With r2SCAN+rVV10, we obtain for As3 Ga5 Te3 (space group No. 25) a relative mass loss Δm/m_0 for the first Te removal step of 7.3 %.